First-principles data

When CaNi<sub>4</sub>Th [P6/mmm] is calculated with r2SCAN meta-GGA, the cell volume V is 109.0 Å³ and the number of atoms in the cell is 6.
When BeCd<sub>3</sub>Se<sub>2</sub>Te<sub>2</sub> [Cmm2] is calculated with r2SCAN meta-GGA, the unit cell volume (Z = 2) is 456.3 Å³.
When CFe<sub>7</sub>InN [F-43m] is calculated with LAK, the cell volume is 491.4 Å³ and the number of atoms in the cell is 40.
When As<sub>3</sub>Sr [C2/m] is calculated with r2SCAN meta-GGA, the unit-cell volume (16 atoms) is 407.8 Å³.
When CNTaV [R3m] is calculated with LAK, the cell volume V (hexagonal axes, Z = 3) is 123.1 Å³.
We ran MACE-MPA-0+D3(BJ) (machine-learned potential) on In<sub>8</sub>S<sub>3</sub>Se<sub>3</sub>Te<sub>2</sub> [P3m1] and found that its unit-cell volume (16 atoms) is 483.1 Å³.
When MoS<sub>3</sub>SeV [P3m1] is calculated with DFT-LDA, the volume of the conventional unit cell is 103.1 Å³, the number of atoms in the cell is 6 and the volume per atom is 17.18 Å³.
We ran PET-OMAD-S (machine-learned potential) on HfO<sub>6</sub>SiSn [P2] and found that its unit-cell volume (9 atoms) is 179.4 Å³.
We ran r2SCAN meta-GGA on CsNbO<sub>3</sub> [Pbcm] and found that its unit cell volume is 420.0 Å³, its number of formula units Z is 4 and its volume per atom is 21.00 Å³.
We ran r2SCAN meta-GGA on In<sub>2</sub>LuN<sub>6</sub>Sc<sub>3</sub> [P3m1] and found that its cell volume V (Z = 1) is 146.4 Å³ and its volume per atom is 12.20 Å³.
When antifluorite Li<sub>2</sub>S [Fm-3m] is calculated with r2SCAN meta-GGA, the cell volume V is 186.5 Å³ and the number of formula units Z is 4.
When Au<sub>3</sub>In<sub>2</sub>Pt [C2/m] is calculated with r2SCAN meta-GGA, the unit-cell volume is 462.0 Å³, the number of atoms in the cell is 24 and the volume per atom is 19.25 Å³.
When Al5GaP6 [P31m] is calculated with PET-OMat-S (machine-learned potential), the unit cell volume (Z = 1) is 250.7 Å³.
We ran HSE06 hybrid DFT on TaAu3 [I4/mmm] and found that its unit cell volume (Z = 2) is 137.5 Å³.
We ran rVV10 on Cd<sub>2</sub>Sb<sub>2</sub>Sr [P-3m1] and found that its volume of the unit cell is 158.5 Å³, its number of formula units Z is 1 and its volume per atom is 31.69 Å³.
We ran r2SCAN meta-GGA on F<sub>8</sub>HfZr [P-4] and found that its volume of the unit cell is 108.7 Å³, its number of atoms in the cell is 10 and its volume per atom is 10.87 Å³.
When BiCu<sub>2</sub>SbSr<sub>2</sub> [P-4m2] is calculated with r²SCAN+SOC, the cell volume V is 318.8 Å³ and the number of formula units Z is 2.
We ran PET-MAD-S 1.6+D3(BJ) (machine-learned potential) on orthorhombic Mg3CdSSeTe2 [No. 25] and found that its cell volume V is 230.6 Å³ and its number of formula units Z is 1.
We ran r2SCAN meta-GGA on AsCrTi [P-62m] and found that its unit cell volume (Z = 3) is 134.4 Å³.
When AlCu<sub>3</sub>Nb [Cmcm] is calculated with MACE-MPA-0 (machine-learned potential), the unit cell volume (Z = 4) is 277.6 Å³.
When Al<sub>3</sub>Cu<sub>5</sub> [Cmmm] is calculated with r2SCAN meta-GGA, the cell volume (16 atoms) is 199.3 Å³.
We ran DFT (PBE) on B<sub>3</sub>Be<sub>4</sub>Co<sub>3</sub> [P6<sub>3</sub>mc] and found that its conventional cell volume (Z = 2) is 160.6 Å³ and its volume per atom is 8.030 Å³.
We ran DFT (PBEsol) on HfN<sub>5</sub>Ti<sub>2</sub>V<sub>2</sub> [R3m] and found that its cell volume V (hexagonal axes, 30 atoms) is 281.4 Å³ and its volume per atom is 9.379 Å³.
When F<sub>8</sub>LuNaPd<sub>2</sub> [I422] is calculated with r²SCAN+rVV10, the volume of the conventional unit cell (Z = 2) is 304.3 Å³.